Computed values

We ran r2SCAN on tetragonal Co1 Cu2 Ti1 (P4mm) and found that its average Fermi velocity is 2.977 10⁵ m/s, its intraband plasma frequency ωp (isotropic average) is 3.568 eV, its in-plane Drude plasma frequency is 4.159 eV, its bare c-axis plasma frequency ωp,c is 1.901 eV, its (ρλ)_avg over directions is 15.17 10⁻¹⁶ Ω m² and its in-plane ρλ product is 11.20 10⁻¹⁶ Ω m².
We ran PBEsol+SOC on CdSe (Fm-3m) and found that its average Fermi velocity is 4.053 10⁵ m/s.
We ran PBE on hexagonal C1 Nb1 (P6_3/mmc) (remark: doubtful) and found that its average Fermi velocity is 4.197 10⁵ m/s.
We ran PBEsol on L12 TiPd3 (+0.8% uniaxial strain along [001]) and found that its average Fermi velocity is 2.519 10⁵ m/s, its intraband plasma frequency ωp (isotropic average) is 2.621 eV, its in-plane Drude plasma frequency is 2.602 eV, its bare c-axis plasma frequency ωp,c is 2.658 eV, its (ρλ)_avg over directions is 31.98 10⁻¹⁶ Ω m² and its in-plane ρλ product is 32.19 10⁻¹⁶ Ω m².
When B2 CoAl (Pm-3m) (+1.5% uniaxial strain along [110]) is calculated with r2SCAN (remark: doubtful), the average Fermi velocity is 2.904 10⁵ m/s.
We ran PBE on tetragonal Ag1 Cu2 Ru1 (P4/mmm) (remark: doubtful) and found that its average Fermi velocity is 4.254 10⁵ m/s.
We ran PBEsol on cubic Mo1 Si1 V1 (F-43m) (on the lattice of VCoSi) and found that its average Fermi velocity is 3.327 10⁵ m/s, its DOS spin polarization near EF is 28.25 % and its largest atomic spin magnetic moment is 0.865 Bohr magnetons.
We ran PBE+SOC on L12 PtCu3 (remark: doubtful) and found that its average Fermi velocity is 4.968 10⁵ m/s.
We ran PBEsol on L11 PtCu (at 15 GPa) and found that its average Fermi velocity is 7.810 10⁵ m/s, its intraband plasma frequency ωp (isotropic average) is 7.356 eV, its in-plane Drude plasma frequency is 8.212 eV, its bare c-axis plasma frequency ωp,c is 5.239 eV, its (ρλ)_avg over directions is 7.830 10⁻¹⁶ Ω m² and its in-plane ρλ product is 6.415 10⁻¹⁶ Ω m².
When cubic Mn1 V1 (Pm-3m) (+3.6% shear strain between [001] and [110]) is calculated with AM05, the average Fermi velocity is 4.946 10⁵ m/s.
We ran r2SCAN on hexagonal NiS (remark: doubtful) and found that its average Fermi velocity is 3.471 10⁵ m/s.
We ran PBE+D3 on hcp Mg (remark: doubtful) and found that its average Fermi velocity is 9.160 10⁵ m/s.
When rhombohedral Al2 Cu1 Ni1 (R3m) is calculated with LDA (remark: doubtful), the average Fermi velocity is 5.228 10⁵ m/s.
When hexagonal C2 Y1 (P6/mmm) is calculated with LDA (remark: doubtful), the average Fermi velocity is 6.643 10⁵ m/s.
We ran PBEsol on Ir3Rh (P-6m2) (remark: doubtful) and found that its average Fermi velocity is 4.682 10⁵ m/s.
We ran r2SCAN on D022 VAl3 (+3% biaxial strain in the (001) plane) and found that its average Fermi velocity is 2.183 10⁵ m/s, its E(ε) − E(0) is 24.44 meV/atom and its average in-plane stress (tensile positive) is 8.475 GPa.
We ran LDA on hcp Zn (P63/mmc) (at 8 GPa) (remark: doubtful) and found that its average Fermi velocity is 14.30 10⁵ m/s.
When trigonal Ag1 Ga2 Ti1 (P3m1) is calculated with optB88-vdW (remark: doubtful), the average Fermi velocity is 2.475 10⁵ m/s.
We ran r2SCAN on trigonal Si1 Ta1 V1 (P3m1) (remark: doubtful) and found that its average Fermi velocity is 3.913 10⁵ m/s.
When Ag (Fm-3m) is measured, the shear modulus is 28.6 GPa, the Young's modulus is 83 GPa (polycrystal, annealed, commercial purity), the C11 is 122 GPa (cubic, 298 K), the C12 is 90.7 GPa (fcc, single crystal, 298 K, adiabatic) and the C44 is 46 GPa (single crystal, 300 K). We ran PBEsol on Ag and found that its average Fermi velocity is 14.15 10⁵ m/s, its GH is 35.72 GPa, its Young's modulus (Voigt–Reuss–Hill average) is 97.44 GPa, its elastic modulus C11 is 144.8 GPa, its elastic modulus C12 is 106.9 GPa and its elastic modulus C44 is 54.45 GPa.
When LaS (P63/mmc) is calculated with LDA (VWN), the average Fermi velocity is 3.679 10⁵ m/s.
When tetragonal Na1 Sn1 (P4/mmm) is calculated with rev-vdW-DF2, the average Fermi velocity is 10.03 10⁵ m/s.
We ran PBEsol on tetragonal S1 Zr1 (P4/nmm) (remark: doubtful) and found that its average Fermi velocity is 5.089 10⁵ m/s.
We ran PBEsol on In2NP (P-6m2) and found that its average Fermi velocity is 2.294 10⁵ m/s.
When AgGa (P-6m2) is calculated with PBE+D3, the average Fermi velocity is 11.68 10⁵ m/s.
We ran r2SCAN on L10 AuCu (P4/mmm) (remark: doubtful) and found that its average Fermi velocity is 10.61 10⁵ m/s.
When tetragonal Cu1 Ga1 Ti2 (P4/mmm) is calculated with vdW-DF (remark: doubtful), the average Fermi velocity is 2.500 10⁵ m/s.
We ran LDA on rhombohedral Ag1 Al3 (R-3m) (on the lattice of NiAl3) (remark: doubtful) and found that its average Fermi velocity is 9.449 10⁵ m/s.
When fcc Ca (Fm-3m) is calculated with r2SCAN+D3(BJ), the average Fermi velocity is 4.573 10⁵ m/s.
We ran LDA on NiAl (R-3m) (on the lattice of AgAl) (remark: doubtful) and found that its average Fermi velocity is 3.558 10⁵ m/s.
When B2 ZrRu (Pm-3m) (+1.5% biaxial strain in the (001) plane) is calculated with PBEsol (remark: doubtful), the average Fermi velocity is 5.987 10⁵ m/s.
When cubic Al1 Ru2 W1 (Fm-3m) is calculated with PBEsol, the average Fermi velocity is 2.443 10⁵ m/s, the GH is 58.02 GPa, the Young's modulus (Voigt–Reuss–Hill average) is 162.8 GPa, the elastic modulus C11 is 300.7 GPa, the elastic modulus C12 is 269.4 GPa and the elastic modulus C44 is 127.8 GPa.